Computed values

Compound; Symmetry; Method; ħω_p [eV]; rms band velocity at the Fermi level [×10⁵ m/s]; ρλ [×10⁻¹⁶ Ω m²]; Smallest intraband plasma frequency [eV]; Largest principal value of ω_p [eV]; Electrical resistivity times electron mean free path (ρ·λ) for transport along the best axis [×10⁻¹⁶ Ω m²]
BaYAuSi3; Fmmm, No. 69; DFT (r2SCAN); 2.87; 4.26; 26.3; 2.56; 3.05; 23.7
SrNiRhAs2; P4/nmm; DFT (r2SCAN); 3.61; 3.58; 15.5; 2.54; 4.04; 12.1
Mg3Au4Ga7; C2/m, No. 12; DFT (r2SCAN); 5.56; 8.55; 14.6; 4.33; 6.40; 11.8
Ti4TaZn5; P4/mmm; DFT (r2SCAN); 4.57; 5.05; 12.5; 2.98; 5.19; 9.61
Mg3HfCu8; P3m1, No. 156; DFT (r2SCAN); 4.04; 4.15; 13.8; 3.28; 4.37; 12.3
Sc3Pd12Zn; P4/mmm, No. 123; DFT (r2SCAN); 3.94; 3.58; 13.3; 2.85; 4.38; 11.1
BaSrIn; C2/m, No. 12; DFT (r2SCAN); 1.08; 2.42; 113; 0.77; 1.49; 64.4
LiZrPt; Cmcm; DFT (r2SCAN); 3.62; 3.94; 16.5; 3.21; 3.87; 14.0
Gd2CoGa8; P4/mmm, No. 123; DFT (r2SCAN); 4.34; 6.08; 16.8; 2.79; 4.94; 13.3
Nb2Co3B2; C2/m; DFT (r2SCAN); 2.98; 2.50; 15.1; 2.56; 3.47; 11.6
Hf2ZrO; Pnna, No. 52; DFT (r2SCAN); 2.90; 3.64; 22.4; 1.82; 4.10; 11.9
Cu3Ag; C2/m; DFT (r2SCAN); 8.48; 11.4; 7.94; 8.21; 8.68; 7.56